| compound | symmetry | system | theory | remark | electron effective mass [mₑ] |
|---|---|---|---|---|---|
| CrCs2F4 | I4/mmm | - | OFR2 | not the ground state; doubtful | 2.55 |
| C7H10O5 | P21 | at 3 GPa | MS-PBEl | - | 4.04 |
| K2HgTe | Fm-3m | - | DFT (PBEsol) | - | 0.32 |
| Ca3SbBr2Cl | P4/mmm | - | DFT (PBEsol) | - | 0.37 |
| IrSm3O7 | Pm | - | DFT (r2SCAN) | - | 4.40 |
| Ba4As2S | Fd-3m | - | PBEsol+D3(BJ) | - | 0.43 |
| GaGe4V20S40 | I-4 | - | DFT (r2SCAN) | - | 2.20 |
| TaIrSi | F-43m | - | WC | - | 0.25 |
| InY2RbS4 | P-6m2 | - | r²SCAN+rVV10 | - | 0.91 |
| CaBa2Si2O6 | R-3m | - | DFT (r2SCAN) | - | 1.30 |
| RuP3 | P-1 | - | DFT (r2SCAN) | - | 0.76 |
| SnHgK2 | Cmcm | - | DFT (r2SCAN) | - | 0.64 |
| aluminium vanadate (AlVO4) | F-43m | - | LDA+U | - | 3.32 |
| GaInNa2Te4 | I-42m | - | HISS | - | 0.17 |
| BeZn3Te4 | P-43m | - | r²SCAN+rVV10 | - | 0.29 |
| FeNiCl6 | C2/m | - | r²SCAN+U+rVV10 | - | 5.10 |
| TaFr2Br6 | Fm-3m | - | r²SCAN+rVV10 | - | 3.70 |
| zirconium germanate (ZrGeO4) | Cm | - | DFT (PBEsol) | doubtful: two programs disagree under PBEsol | 0.60 |
| TiSn2O4 | P4_2/mbc | +4.5% (001) biaxial strain, out-of-plane dimension fixed | DFT (PBEsol) | - | 1.04 |
| Cd4Mg4S7Se | P3m1 | keeping the Mg4Zn4S7Se lattice | TASK | - | 0.29 |
| Cd2SnTl2Te4 | C2/m | - | HISS+SOC | doubtful | 0.37 |
| InAl2Cu4BS8 | C2 | +1% (001) biaxial strain, out-of-plane dimension fixed | TM | - | 0.22 |
| Cu4In2Al2S6TeSe | P1 | at 2 GPa | DFT (r2SCAN) | - | 0.19 |
| NaCmPo2 | R-3m | - | r²SCAN+rVV10 | - | 0.59 |
| Cd3S2Te | Cm | - | hybrid DFT (HSE06) | - | 0.14 |
| MgCu2Cs2Br6 | C2/m | - | r²SCAN+rVV10 | - | 0.29 |
| Rb2XeF8 | Imm2 | - | DFT (r2SCAN) | - | 5.30 |
| Sr2Al2Si2P3N3 | P1 | - | DFT (r2SCAN) | - | 0.48 |
| Al2GaAs3 | P3m1 | (0001)-plane biaxial strain: +1.2% | r²SCAN+D3(BJ) | - | 0.11 |
| SrHBr | P4/nmm | - | DFT (r2SCAN) | - | 0.54 |
| VAu3S3Se | R3m | - | DFT (r2SCAN) | - | 1.78 |
| AlRbC2O6 | R-3 | - | DFT (PBEsol) | - | 1.40 |